Simulation summary

crystal, method, remark, result
PtCoO2(0001) on top of MnTiO3(0001), r2SCAN+rVV10 with HSE06 band edges, this method failed a lab check: a barrier's change between two metals on one substrate, barrier height Φ_Bn 0.558 eV; barrier height Φ_Bp 2.80 eV
In(101) on top of rhombohedral CuAlO2(01-12), r2SCAN+rVV10 with HSE06 band edges, this method failed a lab check: a barrier's change between two metals on one substrate, barrier height Φ_Bn 1.21 eV; barrier height Φ_Bp 2.29 eV
interface between Ca and BP(001), r2SCAN with HSE06 band edges, this method failed a lab check: a barrier's change between two contacts on one III–V crystal; this method failed a lab check: a barrier's change between two nitrides or other such compounds on Si or Ge, barrier height Φ_Bn 0.64 eV; barrier height Φ_Bp 1.31 eV
interface between ZrNi2Ga and c-BN(001), r2SCAN with HSE06 band edges, this method failed its lab check, barrier height Φ_Bn 2.86 eV; barrier height Φ_Bp 2.92 eV
HoRh(110) on top of Mg2GeO4(110), r2SCAN+rVV10 with HSE06 band edges, this method failed a lab check: a barrier's change between two metals on one substrate; 4f levels left out, barrier height Φ_Bn 0.88 eV; barrier height Φ_Bp 4.37 eV
Ni(111) deposited on BeAl2O4(100) (olivine type), r2SCAN+rVV10 with HSE06 band edges, -, barrier height Φ_Bn 5.16 eV
Fe(100) on top of tetragonal PbTiO3(100), r2SCAN+rVV10 with HSE06 band edges, this method failed a lab check: a barrier's change between two metals on one substrate, barrier height Φ_Bn 1.01 eV; barrier height Φ_Bp 1.84 eV
TaAs(103) on top of Ag2SO4(111), r2SCAN+rVV10 with HSE06 band edges, this method failed a lab check: a barrier's change between two metals on one substrate, barrier height Φ_Bn 1.51 eV; barrier height Φ_Bp 1.65 eV
Pd7Se4(010) on top of rhombohedral GeTe(11-20), r2SCAN+rVV10 with HSE06 band edges, this method failed a lab check: a barrier's change between two metals on one substrate, barrier height Φ_Bn 0.852 eV
Cu(111) deposited on Bi2O3(−101) (bismite type), r2SCAN+rVV10 with HSE06 band edges, -, barrier height Φ_Bn 1.55 eV
interface between Fe3Si and Si(111), r2SCAN with HSE06 band edges, -, barrier height Φ_Bn 0.417 eV; barrier height Φ_Bp 0.702 eV
bcc W(110) on top of Ba3As14(011), r2SCAN+rVV10 with HSE06 band edges, this method failed a lab check: a barrier's change between two metals on one substrate, barrier height Φ_Bn 1.24 eV; barrier height Φ_Bp 0.51 eV
Sr on 3C-SiC(110), r2SCAN with HSE06 band edges, this method failed its lab check, barrier height Φ_Bn 0.75 eV; barrier height Φ_Bp 1.47 eV
W2B(001) on top of MoSe2(0001), r2SCAN+rVV10 with HSE06 band edges, this method failed a lab check: a barrier's change between two metals on one substrate, barrier height Φ_Bn 0.57 eV; barrier height Φ_Bp 0.83 eV
Cr2AlC(0001) on top of NdPdBi(110), r2SCAN+rVV10 with HSE06 band edges, this method failed a lab check: a barrier's change between two metals on one substrate; 4f levels left out, barrier height Φ_Bn 0.29 eV; barrier height Φ_Bp -0.08 eV
R32 Ni3S2(10-11) on Cmcm Ta3N5(001), r2SCAN+rVV10 with HSE06 band edges, this method failed a lab check: a barrier's change between two metals on one substrate, barrier height Φ_Bn 1.21 eV; barrier height Φ_Bp 1.02 eV
CoSi2(111) on top of SnS(100), r2SCAN+rVV10 with HSE06 band edges, this method failed a lab check: a barrier's change between two metals on one substrate, barrier height Φ_Bn 0.928 eV; barrier height Φ_Bp 0.301 eV
"interface between CoSi2 and Si(100), with segregated F", r2SCAN with HSE06 band edges, this method failed its lab check, barrier height Φ_Bn 0.70 eV; barrier height Φ_Bp 0.41 eV
interface between RuO2 and H-terminated diamond(110), r2SCAN with HSE06 band edges, this method failed its lab check, barrier height Φ_Bn 5.02 eV; barrier height Φ_Bp 0.27 eV
CoPt(001) on top of Mg3NF3(100), r2SCAN+rVV10 with HSE06 band edges, this method failed a lab check: a barrier's change between two metals on one substrate, barrier height Φ_Bn 3.08 eV; barrier height Φ_Bp 2.40 eV
Pm-3n V3Sn(110) on I23 Bi12GeO20(110), r2SCAN+rVV10 with HSE06 band edges, this method failed a lab check: a barrier's change between two metals on one substrate, barrier height Φ_Bn 0.738 eV; barrier height Φ_Bp 2.63 eV
CoSi2(110) on top of MgF2(110), r2SCAN+rVV10 with HSE06 band edges, this method failed a lab check: a barrier's change between two metals on one substrate, barrier height Φ_Bn 3.09 eV; barrier height Φ_Bp 6.54 eV
GaSb channel with a Ta2Ti2O9 dielectric, r2SCAN with hybrid band edges, a learned potential made the glass; this method failed its lab check, conduction band offset of the insulator with respect to the semiconductor 1.053 eV; valence band offset of the semiconductor with respect to the insulator 3.582 eV
"P63/mmc Zr(0001) on P4/nmm Ba2OTe(001), fit 2", r2SCAN+rVV10 with HSE06 band edges, this method failed a lab check: a barrier's change between two metals on one substrate, barrier height Φ_Bn -0.0796 eV; barrier height Φ_Bp 2.50 eV